First-principles data

Q: What does DFT (r2SCAN) give for BaSr2Ag4 in Immm?
A: The mass per unit volume is 5.71 g/cm³, the decomposition energy (negative if stable) is 5 meV/atom, the E$_{coh}$ is 2.73 eV atom⁻¹ and the D(E$_F$) is 0.50 per eV per atom.